At the r2SCAN+rVV10 with HSE06 band edges level, a cubic RbI (110)/orthorhombic Ag₂GeO₃ (011) heterostructure shows a valence offset (film less substrate) of -0.68 eV and a conduction offset (film less substrate) of 2.69 eV.